Compound; Space group; Functional; Result; lab value
CrWO4; No. 65; r²SCAN+U; cell volume per atom 11 Å^3/atom; -
SnO; P213; HSE06 hybrid DFT; "calculated direct gap E_g^dir 2.92 eV; mass per unit volume 6.14 g cm⁻³"; "SnO (P4/nmm): smallest direct gap = 2.27 eV; SnO (tetragonal, P4/nmm): density = 6.446 g/cm³ (273 K)"